Simulation summary

r2SCAN meta-GGA predicts that YCu₃S₃ in P3̄1m has a S_vib(50 K) of 28.0 J/(mol K), a S_vib(100 K) of 83.3 J/(mol K), a S_vib(200 K) of 173.6 J/(mol K), a S_vib(298 K) of 235.9 J/(mol K), a S_vib(600 K) of 353.5 J/(mol K) and a S_vib(1000 K) of 441.7 J/(mol K).
r2SCAN meta-GGA gives VNiPd in C2/m an E_above_hull of 50 meV/atom, a crystal binding energy relative to isolated atoms of 4.70 eV/atom, a Fermi-level density of states of 0.70 per eV per atom, a bare Sommerfeld coefficient of 4.98 mJ/(mol K²) and a mass density of 9.37 g/cm³.